Simulation summary

formula & symmetry & system & method & remark & result \\
\hline
Cd4Te3Se & P-43m & interstitial Se & r²SCAN+rVV10 with HSE06 band edges & - & transition level ε(2+/+) measured from the VBM 0.08 eV; transition level ε(2+/+) measured down from the CBM 1.36 eV; transition level ε(+/0) measured from the VBM 0.09 eV; transition level ε(+/0) measured down from the CBM 1.35 eV \\
beta-Cs$_{2}$I$_{4}$O$_{11}$ & - & carbon replacing oxygen, on the 4e position, fractional coordinates 0.06, 0.75, 0.72 & hybrid DFT (HSE06) & - & transition level ε(+/0) measured from the VBM 1.80 eV; transition level ε(+/0) measured down from the CBM 2.53 eV; transition level ε(0/-) measured from the VBM 2.66 eV; transition level ε(0/-) measured down from the CBM 1.67 eV; transition level ε(-/2-) measured from the VBM 2.74 eV; transition level ε(-/2-) measured down from the CBM 1.59 eV \\
beta-GeSe$_{2}$ & - & aluminum replacing germanium, on the 4e position, fractional coordinates 0.33, 0.69, 0.23 & hybrid DFT (HSE06) & - & transition level ε(+/-) measured from the VBM 0.54 eV; transition level ε(+/-) measured down from the CBM 1.98 eV \\
BaSrO2 & R-3m & Li on Sr's site & DD-RSH-CAM & - & transition level ε(+/0) measured from the VBM 1.80 eV; transition level ε(+/0) measured down from the CBM 3.57 eV; transition level ε(0/-) measured from the VBM 1.90 eV; transition level ε(0/-) measured down from the CBM 3.47 eV \\
Ag$_{2}$MgSnS$_{4}$ & P-42m, #111 & vanadium replacing tin & r²SCAN with HSE06 band edges & - & transition level ε(+/0) measured from the VBM 0.65 eV; transition level ε(+/0) measured down from the CBM 0.95 eV; transition level ε(0/-) measured from the VBM 1.40 eV; transition level ε(0/-) measured down from the CBM 0.20 eV \\
Sr$_{2}$Bi$_{2}$O$_{7}$ & Imma, #74 & hydrogen in an interstitial position & hybrid DFT (HSE06) & - & transition level ε(+/0) measured from the VBM 1.66 eV; transition level ε(+/0) measured down from the CBM 0.01 eV \\
amorphous GeO2 & - & Rh on Ge's site, mean over sites & hybrid DFT (HSE06) & this method failed its lab check; a learned potential made the glass & transition level ε(+/0) measured from the VBM 1.61 eV; transition level ε(+/0) measured down from the CBM 3.62 eV; transition level ε(0/-) measured from the VBM 3.30 eV; transition level ε(0/-) measured down from the CBM 1.92 eV \\
CuNb$_{13}$O$_{33}$ & C2/m, #12 & tungsten replacing niobium, crystallographic site 4i, (x, y, z) = (0.07, 0, 0.73) & hybrid DFT (HSE06) & By its imaginary polar vibration the perfect crystal would distort at 0 K, and these numbers are for the undistorted form & transition level ε(+/0) measured from the VBM 1.97 eV; transition level ε(+/0) measured down from the CBM 0.00 eV \\
tungstenite (WS$_{2}$) & P6$_{3}$/mmc, #194 & interstitial tungsten & DD-RSH-CAM & - & transition level ε(3+/2+) measured from the VBM 0.27 eV; transition level ε(3+/2+) measured down from the CBM 1.35 eV; transition level ε(2+/+) measured from the VBM 0.79 eV; transition level ε(2+/+) measured down from the CBM 0.82 eV; transition level ε(+/0) measured from the VBM 1.08 eV; transition level ε(+/0) measured down from the CBM 0.53 eV \\
ordered Hf$_{0.5}$Zr$_{0.5}$O$_{2}$ & Pc, #7 & yttrium–lanthanum complex (Y$_{\mathrm{Hf}}$–La$_{\mathrm{Zr}}$), ordered arrangement of the alloy atoms & DFT (r2SCAN) & - & transition level ε(0/2-) measured from the VBM 0.28 eV \\
perovskite SrHfS$_{3}$ & Pnma, #62 & vacancy on the strontium sublattice & hybrid DFT (HSE06) & - & transition level ε(2+/2-) measured from the VBM 0.92 eV; transition level ε(2+/2-) measured down from the CBM 1.40 eV \\
wurtzite GaN & P63mc & Be on Ga's site next to Ca on Ga's site & hybrid DFT (HSE06) & the host may rearrange around Be_Ga–Ca_Ga(+1) & transition level ε(+/0) measured from the VBM 0.43 eV; transition level ε(+/0) measured down from the CBM 2.76 eV \\
Rb$_{2}$Bi$_{2}$(SeO$_{3}$)$_{3}$F$_{2}$ & Cm, #8 & hydrogen in an interstitial position & hybrid DFT (HSE06) & - & transition level ε(+/-) measured from the VBM 3.06 eV; transition level ε(+/-) measured down from the CBM 1.46 eV \\
beta-Ga$_{2}$O$_{3}$ & C2/m, #12 & vacancy–carbon complex (V$_{\mathrm{O}}$–C$_{\mathrm{O}}$) & DFT (r2SCAN) & C_O–v_O(+6) may not be converged; the host may rearrange around C_O–v_O(+4); the host may rearrange around C_O–v_O(+6) & transition level ε(6+/4+) measured from the VBM 0.53 eV \\
Cd$_{3}$Te$_{2}$Se & Cc, #9 & fluorine replacing tellurium, on the 4a site, fractional coordinates 0.38, 0.25, 0.64 & r²SCAN+rVV10 with HSE06 band edges & - & transition level ε(+/-) measured from the VBM 1.24 eV; transition level ε(+/-) measured down from the CBM 0.23 eV \\
Nb$_{2}$Pd$_{3}$Se$_{8}$ & Pbam, #55 & vacancy on the palladium sublattice, on the 2a site, fractional coordinates 0, 0, 0 & r²SCAN with HSE06 band edges & - & transition level ε(2+/0) measured from the VBM 0.39 eV; transition level ε(2+/0) measured down from the CBM 0.62 eV; transition level ε(0/-) measured from the VBM 0.62 eV; transition level ε(0/-) measured down from the CBM 0.39 eV; transition level ε(-/2-) measured from the VBM 0.87 eV; transition level ε(-/2-) measured down from the CBM 0.14 eV \\